Hg3AsS4Cl (P63mc) by rev-vdW-DF2 => unit cell volume 441.2 Å³, number of atoms in the cell 18
Ge1 Hg1 O3 (R-3c, rhombohedral) by DFT-PBEsol => unit-cell volume (hexagonal axes, Z = 6) 322.7 Å³
Au1 La1 Se2 (Pnnm, orthorhombic) by SevenNet-l3i5 (machine-learned potential) => cell volume (8 atoms) 237.0 Å³
AlSbO4 (I41md) by DFT-r2SCAN => volume of the unit cell 245.0 Å³, number of atoms in the cell 24
Ag1 Ba2 Sb1 (Fm-3m, cubic) by HSEsol => cell volume V (16 atoms) 556.0 Å³
Ba1 Ni2 P2 (I4/mmm, tetragonal) by DFT-HSE06 (remark: doubtful: it relaxed to a cell whose proportions differ from the given one's by over 8%) => unit-cell volume 185.3 Å³, number of atoms in the cell 10, volume per atom 18.53 Å³
In1 Na1 Se2 (R-3m, rhombohedral) by PET-OMat-S+D3(BJ) (machine-learned potential) => volume of the conventional unit cell (hexagonal axes, 12 atoms) 283.7 Å³
Pt2TlBi (P-6m2) by DFT-r2SCAN => volume of the conventional unit cell (Z = 1) 89.20 Å³
Hf1 Sn4 Ti5 (P4/m, tetragonal) by DFT-r2SCAN => cell volume 197.7 Å³, number of formula units Z 1, volume per atom 19.77 Å³
Au5 La3 Si2 (P-6m2, hexagonal) by DFT-r2SCAN => cell volume V (50 atoms) 1160 Å³, volume per atom 23.19 Å³
Mg8InAl2 (Imm2) by DFT-r2SCAN => conventional cell volume (Z = 2) 478.1 Å³, volume per atom 21.73 Å³
Eu1 Ho2 O4 (Pnma, orthorhombic) by PBE+U => cell volume V (Z = 4) 411.6 Å³
Al1 Cd3 Zn2 (Cmmm, orthorhombic) by DFT-PBEsol => unit cell volume 224.4 Å³, number of formula units Z 2
Ag1 Au4 Ni1 Sn6 (P3m1, trigonal) by DFT-PBEsol => cell volume (12 atoms) 256.8 Å³
Ag7 Sn1 (Fm-3m, cubic) by r2SCAN+rVV10 => unit cell volume (32 atoms) 563.5 Å³, volume per atom 17.61 Å³
C14 LuMg2 (P63/mmc) by DFT-r2SCAN => cell volume V 296.6 Å³, number of formula units Z 4
Ag2 Se4 W1 (I-42m, tetragonal) by r2SCANh => unit-cell volume 396.9 Å³, number of atoms in the cell 14
Ga1 Ge2 Na6 (C2/m, monoclinic) by r2SCAN+rVV10 => volume of the unit cell (Z = 4) 974.5 Å³
Pt3 Ti2 (C2/m, monoclinic) by DFT-HSE06 => unit cell volume 152.5 Å³, number of formula units Z 2
Ba2 O6 Sn1 Ti1 (P4/mmm, tetragonal) by SevenNet-0 (machine-learned potential) => unit-cell volume 138.9 Å³, number of atoms in the cell 10
Re2 S3 Se1 (P3m1, trigonal) by optB88-vdW => unit cell volume (6 atoms) 112.4 Å³
Pt5 Sc2 Ta1 (P4/mmm, tetragonal) by DFT-PBE => unit cell volume (8 atoms) 132.7 Å³
Al1 Ga5 P6 (P3m1, trigonal) by PET-MAD-S 1.6 (machine-learned potential) => unit cell volume 243.6 Å³, number of atoms in the cell 12, volume per atom 20.30 Å³
Co1 Nb7 (Im-3m, cubic) by DFT-r2SCAN => unit cell volume 273.6 Å³, number of atoms in the cell 16